{"formula": "SrI", "sg": "Ibam", "xc": "r2SCAN+rVV10", "magnetic moment [μB per formula unit]": 0.00}
{"formula": "Co4Pd3Pt", "sg": "Cm", "xc": "r2SCAN", "remark": "another spin order may be lower", "magnetic moment [μB per formula unit]": 9.52}
{"formula": "NaLiCu2Te2", "sg": "P21/m", "xc": "HSE06", "magnetic moment [μB per formula unit]": 0.00}
{"formula": "TiAg", "sg": "I41/amd, no. 141", "xc": "PBEsol", "remark": "another spin order may be lower", "magnetic moment [μB per formula unit]": 1.36}